When LiSr3NbO6 (space group R-3c) is calculated with DFT (r2SCAN), the number of electrons in occupied 4d states per Nb atom is 2.6, the mean energy of the filled niobium 4d states measured from the valence band edge is -3.15 eV, the number of electrons in occupied 2p states per O atom is 5.2 and the mean energy of the filled oxygen 2p states measured from the valence band edge is -1.50 eV. We ran DFT (r2SCAN) on KBiP4O12 (space group P21) and found that its number of electrons in occupied 3p states per K atom is 6.0, its mean energy of the filled potassium 3p states measured from the valence band edge is -10.68 eV, its number of electrons in occupied 6s states per Bi atom is 1.9, its mean energy of the filled bismuth 6s states measured from the valence band edge is -7.24 eV, its number of electrons in occupied 6p states per Bi atom is 1.1 and its mean energy of the filled bismuth 6p states measured from the valence band edge is -4.81 eV. When Ca2Pt4GaAl3 (space group P-4m2) is calculated with DFT (r2SCAN), the number of electrons in occupied 3p states per Al atom is 2.3 and the E_F-referenced center of mass of the occupied Al 3p partial DOS is -3.59 eV. When BaEu2Si3O10 (space group P21/m) is calculated with DFT (r2SCAN), the number of electrons in occupied 3p states per Si atom is 0.9, the mean energy of the filled silicon 3p states measured from the valence band edge is -4.37 eV, the number of electrons in occupied 2p states per O atom is 5.1 and the mean energy of the filled oxygen 2p states measured from the valence band edge is -2.69 eV.